DFT results

- ScBaBSe4 [P2_1/m]: r2SCAN meta-GGA electron effective mass mn* (density of states) 1.9 m_e, NC (300 K) 6.4e+19 per cm³, ΔE to next CB 0.28 eV, mh* 0.70 m_e, valence band DOS mass 1.2 m_e, effective density of states in the valence band at 300 K 3.3e+19 per cm³
- InRhZrMg [F-43m]: r2SCAN meta-GGA electron effective mass mn* (density of states) 1.8 m_e, NC (300 K) 6.2e+19 per cm³, ΔE to next CB 1.21 eV, mh* 0.97 m_e, valence band DOS mass 4.5 m_e, effective density of states in the valence band at 300 K 2.4e+20 per cm³
- RbTl2PaSe4 [P2/m]: r²SCAN+rVV10 electron effective mass mn* (density of states) 7.1 m_e, NC (300 K) 4.7e+20 per cm³, ΔE to next CB 0.07 eV, mh* 0.73 m_e, valence band DOS mass 0.91 m_e, effective density of states in the valence band at 300 K 2.2e+19 per cm³
- NaRb4I5 [R-3m]: r²SCAN+rVV10 electron effective mass mn* (density of states) 0.33 m_e, NC (300 K) 4.8e+18 per cm³, ΔE to next CB 0.47 eV, mh* 7.9 m_e, valence band DOS mass 7.7 m_e, effective density of states in the valence band at 300 K 5.4e+20 per cm³
- Ga2InLiF8 [P-3]: r2SCAN meta-GGA electron effective mass mn* (density of states) 0.70 m_e, NC (300 K) 1.5e+19 per cm³, ΔE to next CB 1.68 eV, mh* 4.4 m_e, valence band DOS mass 7.9 m_e, effective density of states in the valence band at 300 K 5.6e+20 per cm³
- Na3Ag3ZnF8 [R-3m]: r2SCAN meta-GGA electron effective mass mn* (density of states) 0.60 m_e, NC (300 K) 1.2e+19 per cm³, ΔE to next CB 3.97 eV, mh* 13 m_e, valence band DOS mass 20 m_e, effective density of states in the valence band at 300 K 2.3e+21 per cm³
- delafossite CuLaO2 [R-3m]: r2SCAN meta-GGA electron effective mass mn* (density of states) 1.9 m_e, NC (300 K) 6.6e+19 per cm³, ΔE to next CB 1.56 eV, mh* 3.5 m_e, valence band DOS mass 15 m_e, effective density of states in the valence band at 300 K 1.5e+21 per cm³
- Sr3Te2S [P-3m1]: r²SCAN+rVV10 electron effective mass mn* (density of states) 0.96 m_e, NC (300 K) 2.4e+19 per cm³, ΔE to next CB 1.40 eV, mh* 0.70 m_e, valence band DOS mass 1.1 m_e, effective density of states in the valence band at 300 K 3e+19 per cm³